First-principles data

Q: What does r2SCAN + spin-orbit coupling give for TiCoPt6 (P4/mmm)?
A: The orbital moments (spins along c, Ti) is 0.009 μB, the orbital moments (spins along c, Co) is 0.074 μB, the orbital moments (spins along a, Ti) is 0.007 μB and the orbital moments (spins along a, Co) is 0.084 μB.

Task: estimate the HSE06 result for BaO9Sc4Sr2 (R-3m).
Answer: highest zone-centre vibration of the computed cell 759.5 cm⁻¹